crystal; space group; system; functional; remark; result
ZnIrNb; P-62m, no. 189; 193Ir Mössbauer spectrum; r²SCAN; -; average Mössbauer isomer shift (IS) referenced to iridium metal 0.83 mm/s
Al2Ag2La; I4/mmm, no. 139; (100) surface, 4.5 Å film; r2SCAN+D4; -; surface energy per unit area 1.3 J m-2
Mo8V3Ta; Cmmm, no. 65; -; r²SCAN; metallic, and in good metals electrons carry most of the heat; "bulk/shear modulus ratio 2.56; compressional wave velocity 6.14 km/s; v_t 3.11 km/s; Debye velocity 3.49 km/s; Debye temperature θ_D 419 K; κ_ph,min 1.1 W/(m K)"
LaTaRh2Sb2; Pmn21; -; HSE; -; "theoretical lowest direct bandgap 1.13 eV; theoretical band gap in the presence of spin-orbit coupling 0.91 eV; theoretical direct band gap with SOC 1.10 eV"